{"compound": "ThGa2Br6", "space_group": "Pnnm, orthorhombic", "method": "r²SCAN+SOC", "energy separation of the spin-split valence bands [meV]": 0.00, "coefficient α of the SOC-induced valence-band spin splitting [eV Å]": 0.00, "conduction band spin-splitting energy [meV]": 0.00, "k-linear conduction-band spin-splitting coefficient [eV Å]": 0.00}
{"compound": "KIn(TeO3)2", "space_group": "Pnma", "system": "on the r2SCAN structure", "method": "HISS", "computed minimum direct energy gap [eV]": 4.55}
{"compound": "Bi2Sc2Sr2S", "space_group": "I4/mmm, tetragonal", "method": "r²SCAN+rVV10", "minimum Sc–S interatomic distance [Å]": 2.45, "minimum Sr–S interatomic distance [Å]": 2.93, "minimum Sc–Bi interatomic distance [Å]": 3.25}
{"compound": "Pt3Rh3Mn2", "space_group": "Pmmm, orthorhombic", "method": "r2SCAN", "D(EF) [per eV per atom]": 0.72}
{"compound": "NbP2S8", "space_group": "P-4n2, tetragonal", "method": "r2SCAN", "effective mass of electrons [m₀]": 2.60}
{"compound": "WTa3Ca3N8", "space_group": "R-3m, rhombohedral", "method": "r2SCAN", "reflectance dip wavelength [nm]": 680, "minimum reflectance of the dip [%]": 13}
{"compound": "NiPt2", "space_group": "I4/mmm, tetragonal", "system": "(001) face, film 5.5 angstroms in thickness", "method": "PBEsol", "work function Φ [eV]": 5.6}
{"compound": "R-3m Bi2Te2Se(0001) on R-3m Bi2Te2S(0001)", "method": "r²SCAN+rVV10", "work of separation (WoS) [J m-2]": 0.298, "closest atomic contact across the interface [Å]": 3.87, "interface dipole potential [eV]": -0.00352}
{"compound": "Ba2Ag2Ga3", "space_group": "C2/m", "method": "r2SCAN", "stiffness matrix element C46 [GPa]": -4.2}
{"compound": "ZnHgCd4S6", "space_group": "P3m1, trigonal", "system": "using the Cd4HgZnSe6 cell parameters", "method": "PBEsol", "isotropic shear modulus μ (Hill approximation) [GPa]": 19.77, "Young's modulus E in the Hill approximation [GPa]": 49.30, "elastic tensor component C11 [GPa]": 59.04, "elastic tensor component C12 [GPa]": 21.94, "elastic tensor component C13 [GPa]": 14.93}
{"compound": "AgCa2GeSi2", "space_group": "Fmmm, orthorhombic", "method": "r2SCAN", "intensity reflection coefficient at 450 nm [%]": 48, "intensity reflection coefficient at 550 nm [%]": 44, "intensity reflection coefficient at 633 nm [%]": 41, "intensity reflection coefficient at 650 nm [%]": 41}
{"compound": "Sn2Ir2Sr3", "space_group": "Pbcm, orthorhombic", "method": "r2SCAN", "ρλ along the worst axis [×10⁻¹⁶ Ω m²]": 108}
{"compound": "Cu2CdTiS4", "space_group": "I-42m", "method": "GLLB-SC", "computed electronic band gap [eV]": 1.7}
{"compound": "VNaRb2Cl6", "space_group": "Fm-3m, cubic", "method": "r²SCAN+U+rVV10", "minimum V–Cl interatomic distance [Å]": 2.38, "minimum Na–Cl interatomic distance [Å]": 2.67, "minimum Rb–Cl interatomic distance [Å]": 3.58}
{"compound": "GaInZn2Ag4", "space_group": "Cmmm, orthorhombic", "method": "PBEsol", "lowest zone-center optical phonon frequency (negative if imaginary) [1/cm]": 24.52}
{"compound": "CrP2N5", "space_group": "P21/c, monoclinic", "method": "r²SCAN+rVV10", "net spin moment [μB per atom]": 0.0}
{"compound": "FeB-type HfB", "lab value": "HfB (phase not stated): superconducting temperature = 3.1 K", "method": "Eliashberg theory (on r²SCAN's linear response, with PBEsol's spin-orbit correction)", "γ (r2SCAN, with SOC correction if any) [mJ/(mol K²)]": 2.38, "Tc (anisotropic Eliashberg, r2SCAN, any SOC correction included) [K]": 0.1, "λep": 0.35, "superconducting Tc within the isotropic approximation to Eliashberg theory [K]": 0.1, "r2SCAN London penetration depth λL in the clean limit, including any SOC correction [nm]": 48, "clean-limit coherence length (r2SCAN, with any SOC correction) [nm]": 4597}
{"compound": "Ga2NiCo", "space_group": "P4/mmm, tetragonal", "method": "HSE06", "volume per atom [Å3/atom]": 12}
{"compound": "Zn2Cd2BeTe5", "space_group": "R3m, rhombohedral", "method": "PBEsol", "volume per atom [Å3/atom]": 29}
{"compound": "Cd3Te2Se", "space_group": "Cc, monoclinic", "system": "holes", "method": "HSE06+SOC", "thermopower S with 1e+18 carriers/cm³ at 900 K [uV/K]": 634, "thermopower S with 1e+19 carriers/cm³ at 900 K [uV/K]": 437, "thermopower S with 1e+20 carriers/cm³ at 900 K [uV/K]": 246, "thermopower S with 1e+21 carriers/cm³ at 900 K [uV/K]": 90}
{"compound": "Ti2NiIr2CuAl2", "space_group": "P-4m2", "method": "r2SCAN", "magnitude of ms(Ni) with SOC [μ_B]": 0.76}
{"compound": "SrLiPO4", "space_group": "P61, hexagonal", "system": "evaluated at temperature T = 300 K", "method": "r2SCAN", "phonon frequency at 50% of cumulative κ_lat (grain size 100 nm) [1/cm]": 56, "phonon frequency at 90% of cumulative κ_lat (grain size 100 nm) [1/cm]": 158}
{"compound": "CoCs2O3", "space_group": "Cmce, orthorhombic", "method": "r2SCAN", "TMF [K]": 1020, "paramagnetic Curie–Weiss temperature [K]": -1040, "energy width of the spin-wave spectrum [meV]": 115, "largest spin-wave velocity [km s⁻¹]": 52, "slowest spin-wave velocity vsw [km s⁻¹]": 3.5}
{"compound": "FeGe2", "space_group": "P42/mnm", "system": "neutral Fe vacancy, 24-atom cell, Ge-rich", "method": "AM05", "remark": "doubtful: it includes the strain energy of another functional's geometry", "formation energy E_f [eV]": 2.0}